Task: estimate the r2SCAN result for hexagonal Gd2O3 [P-3m1].
Answer: specific heat at constant volume at 298 K 0.286 kJ/(kg K)

Task: estimate the r2SCAN result for TiCo2Al2 [I4/mmm] (at 6 GPa).
Answer: electronic DOS in a window of about ±0.2 eV centered on the Fermi energy 0.740 states/eV per atom, spin polarization around the Fermi energy -35.46 % and largest local spin magnetic moment μ_spin 1.690 Bohr magnetons